{"formula": "cubic Hf₂MoIn intermetallic", "sg": "Fm3̄m, no. 225", "xc": "DFT (r2SCAN)", "net moment per formula unit [μB]": 0.00}
{"formula": "tetragonal Cd₄Te₂SeS", "sg": "I4̄2m, no. 121", "xc": "r2SCAN+rVV10", "net moment per formula unit [μB]": 0.00}
{"formula": "Sr3Ru2O7", "sg": "I4/mmm", "xc": "DFT (r2SCAN)", "net moment per formula unit [μB]": 4.16}
{"formula": "CaZnF4", "sg": "P2/c", "xc": "DFT (r2SCAN)", "net moment per formula unit [μB]": 0.00}